formula  symmetry  theory  result
MgGe₂VO₆  P2₁/c, no. 14  r2SCAN+U  modulus of the vanadium nuclear quadrupole coupling e²Qq/h 1.13 MHz; highest zero-field quadrupole resonance frequency of the V nuclei 0.223 MHz
NaPu(HF₂)₂F₂  P2₁/c, no. 14  r2SCAN+U  modulus of the hydrogen nuclear quadrupole coupling e²Qq/h 0.059 MHz; highest zero-field quadrupole resonance frequency of the H nuclei 0.046 MHz
CsKYb₂P₂  P4mm, no. 99  r2SCAN+rVV10  modulus of the potassium nuclear quadrupole coupling e²Qq/h 1.57 MHz; highest zero-field quadrupole resonance frequency of the K nuclei 0.785 MHz
LuTi2Ga4  I4/mmm  r²SCAN  modulus of the titanium nuclear quadrupole coupling e²Qq/h 15.5 MHz; highest zero-field quadrupole resonance frequency of the Ti nuclei 3.33 MHz; electric field gradient Vzz at Ga -6.90 ×10²¹ V/m²; electric field gradient asymmetry η at the gallium nucleus 0.36; modulus of the gallium nuclear quadrupole coupling e²Qq/h 28.5 MHz; highest zero-field quadrupole resonance frequency of the Ga nuclei 14.6 MHz
Zr₅Ga₂Al  I4/mcm, no. 140  r²SCAN  modulus of the aluminum nuclear quadrupole coupling e²Qq/h 1.03 MHz; highest zero-field quadrupole resonance frequency of the Al nuclei 0.310 MHz
Sc₂TiGaN  P4/mmm, no. 123  r²SCAN  modulus of the titanium nuclear quadrupole coupling e²Qq/h 64.7 MHz; highest zero-field quadrupole resonance frequency of the Ti nuclei 13.9 MHz; electric field gradient Vzz at Ga -1.87 ×10²¹ V/m²; electric field gradient asymmetry η at the gallium nucleus 0.00; modulus of the gallium nuclear quadrupole coupling e²Qq/h 7.74 MHz; highest zero-field quadrupole resonance frequency of the Ga nuclei 3.87 MHz
Ta10Ga6B  P-31m  r²SCAN  modulus of the boron nuclear quadrupole coupling e²Qq/h 0.233 MHz; highest zero-field quadrupole resonance frequency of the B nuclei 0.116 MHz
Sr₅Al₂Bi  I4/mcm, no. 140  r²SCAN  modulus of the bismuth nuclear quadrupole coupling e²Qq/h 51.2 MHz; highest zero-field quadrupole resonance frequency of the Bi nuclei 8.53 MHz
BaSrGeSe4  P21/m  r2SCAN+rVV10  modulus of the strontium nuclear quadrupole coupling e²Qq/h 24.5 MHz; highest zero-field quadrupole resonance frequency of the Sr nuclei 3.81 MHz; electric field gradient Vzz at Ge 1.69 ×10²¹ V/m²; electric field gradient asymmetry η at the germanium nucleus 0.19; modulus of the germanium nuclear quadrupole coupling e²Qq/h 8.03 MHz; highest zero-field quadrupole resonance frequency of the Ge nuclei 1.33 MHz
Na₂Ca₂NpO₆  C2/m, no. 12  r2SCAN+U  modulus of the calcium nuclear quadrupole coupling e²Qq/h 3.18 MHz; highest zero-field quadrupole resonance frequency of the Ca nuclei 0.682 MHz
Sr₂InMoO₆  I4/mmm, no. 139  r2SCAN+U  modulus of the indium nuclear quadrupole coupling e²Qq/h 57.0 MHz; highest zero-field quadrupole resonance frequency of the In nuclei 9.50 MHz; electric field gradient Vzz at Mo 6.68 ×10²¹ V/m²; electric field gradient asymmetry η at the molybdenum nucleus 0.00; modulus of the molybdenum nuclear quadrupole coupling e²Qq/h 3.55 MHz; highest zero-field quadrupole resonance frequency of the Mo nuclei 1.07 MHz
ZnIn₈Bi₂  Immm, no. 71  r²SCAN  modulus of the bismuth nuclear quadrupole coupling e²Qq/h 165 MHz; highest zero-field quadrupole resonance frequency of the Bi nuclei 25.2 MHz